{"compound": "ZnAgBr3", "space_group": "No. 12", "method": "r²SCAN+rVV10", "effective mass of electrons [m₀]": 0.30}
{"compound": "Zn3Se2Te", "space_group": "No. 21", "method": "DFT (r2SCAN)", "frequency of the lowest Γ-point optical mode (negative values denote imaginary frequencies) [cm⁻¹]": 52.31, "mean phonon thermal conductivity κph at a temperature of 300 K [W/mK]": 3.962, "κl,avg (300 K, no isotope scattering) [W/mK]": 4.019}